With DFT (r2SCAN), we obtain for La2Al3Si4 (Cmce, no. 64) a σ_abs/V for a small spherical nanoparticle in water at λ = 400–700 nm of 9.6 μm²/μm³ and a σ_abs/V for a small spherical nanoparticle in water at λ = 700–1350 nm of 3.1 μm²/μm³.
Calculations on PdZn2Al6 (Immm, no. 71) with DFT (r2SCAN) yield a σ_abs/V for a small spherical nanoparticle in water at λ = 400–700 nm of 7.3 μm²/μm³ and a σ_abs/V for a small spherical nanoparticle in water at λ = 700–1350 nm of 8.1 μm²/μm³.